First-principles data

## triclinic MnTi3O6 (space group P1, no. 1), double counting: fixed, kelvin: 600
PBEsol+DMFT at 600 K with a fixed double counting, paramagnetic results
paramagnet's largest lasting local moment along one axis by DMFT: 4.74 μB
largest instantaneous local moment along one axis by DMFT: 4.76 μB